Simulation summary

SrMg₂Ni₂ in #139; r2SCAN meta-GGA; Im ε_inter at ħω = 0.5 eV 45; Im ε_inter at ħω = 0.75 eV 21; Im ε_inter at ħω = 1 eV 23; Im ε_inter at ħω = 1.25 eV 28; Im ε_inter at ħω = 1.5 eV 25; Im ε_inter at ħω = 2 eV 20
AgAu₃Sn in #63; r2SCAN meta-GGA; Im ε_inter at ħω = 3 eV 9.2; Im ε_inter at ħω = 5 eV 5.0
BiInO₄ in #65; r2SCAN meta-GGA; Im ε_inter at ħω = 3 eV 2.7; Im ε_inter at ħω = 5 eV 2.1
Y₂NiRhAl in #44; r2SCAN meta-GGA; Im ε_inter at ħω = 3 eV 13; Im ε_inter at ħω = 5 eV 5.9